LaGa6 in Pm-3m / PET-MAD-S 1.6 (machine-learned potential) / unit cell volume: 197.3 Å³ / number of atoms in the cell: 7
RbInSi2S6 in I4/mcm / r²SCAN+rVV10 / unit cell volume (Z = 4): 1116 Å³
PbZn3S2Se2 in Pmm2 / r2SCAN / unit cell volume (Z = 1): 195.4 Å³
Be2SiO4 in R-3 / revTPSS / unit cell volume (hexagonal axes, Z = 18): 1128 Å³ / volume per atom: 8.950 Å³
Pt4GaSi in P4/mmm / PBEsol / unit cell volume: 93.97 Å³ / number of formula units Z: 1 / volume per atom: 15.66 Å³
CrGe2F6 in P-1 / BEEF-vdW / unit cell volume (9 atoms): 170.3 Å³ / volume per atom: 18.92 Å³
KLiUTe3 in Cmcm / r²SCAN+rVV10 / unit cell volume: 785.5 Å³ / number of atoms in the cell: 24 / volume per atom: 32.73 Å³
Ta2Co2AlAs in Ama2 / PBEsol / unit cell volume (Z = 8): 729.2 Å³ / volume per atom: 15.19 Å³
Bi25FeO39 in P1 / r²SCAN+U / unit cell volume: 1075 Å³ / number of formula units Z: 1
NiPtAl2 in P4/mmm / PBEsol / unit cell volume (Z = 1): 52.58 Å³
Cr2MoO6 in P21212 / r²SCAN+U / unit cell volume (Z = 2): 184.1 Å³
V2SF4 in P4/nmm / r2SCAN / unit cell volume: 209.3 Å³ / number of atoms in the cell: 14
Sn2SSe3 in Pm / PBE+D3(BJ) / unit cell volume (6 atoms): 148.9 Å³ / volume per atom: 24.81 Å³
LaGa2Sb in P4/mmm / HSE12s / unit cell volume (Z = 1): 96.76 Å³
TlCuO2 in R-3m / r²SCAN+U / unit cell volume (hexagonal axes, Z = 3): 182.5 Å³
PbLaSbO6 in P6322 / r2SCAN / unit cell volume: 269.8 Å³ / number of formula units Z: 2
Hg5Se4Te in R3m / r2SCAN / unit cell volume (hexagonal axes): 921.2 Å³ / number of formula units Z: 3
MgPd2Cu2 in C2/m / r2SCAN / unit cell volume: 139.2 Å³ / number of atoms in the cell: 10 / volume per atom: 13.92 Å³
MoTi2C2Si in P-6m2 / PBE / unit cell volume (12 atoms): 144.2 Å³ / volume per atom: 12.02 Å³
Ca2CoMnSi2O10 in P-1 / HSE06 / unit cell volume (Z = 1): 173.4 Å³
AlSiCN in Pmc21 / r²SCAN+rVV10 / unit cell volume (Z = 2): 82.88 Å³ / volume per atom: 10.36 Å³
FeAsO4 in Pnma / r²SCAN+U+rVV10 / unit cell volume (Z = 4): 291.8 Å³
cubic perovskite TiLaO3 / PET-OMat-S (machine-learned potential) / unit cell volume (5 atoms): 62.03 Å³
Y5Pd4Ga in P4/mmm / r2SCAN / unit cell volume (10 atoms): 217.0 Å³
LiC5 in C2/m / r2SCAN / unit cell volume: 199.0 Å³ / number of formula units Z: 4
RbKCd2Cl6 in P4/mmm / MACE-MPA-0 (machine-learned potential) / unit cell volume: 294.5 Å³ / number of formula units Z: 1 / volume per atom: 29.45 Å³
ZnGa2SiO6 in P-6m2 / r²SCAN+D3(BJ) / unit cell volume: 103.3 Å³ / number of atoms in the cell: 10
anatase-type SnO2 / PW91 / unit cell volume: 177.0 Å³ / number of formula units Z: 4
C8H16N2S4 in P21/c / r²SCAN+rVV10 / unit cell volume: 594.0 Å³ / number of formula units Z: 2 / volume per atom: 9.900 Å³
GaCl2F in Immm / r2SCAN / unit cell volume: 160.5 Å³ / number of formula units Z: 2
HfTa2C3 in P-3m1 / SevenNet-0 (machine-learned potential) / unit cell volume: 69.86 Å³ / number of atoms in the cell: 6
AlNb4Mo5 in P4/mmm / PBEsol / unit cell volume (10 atoms): 160.4 Å³ / volume per atom: 16.04 Å³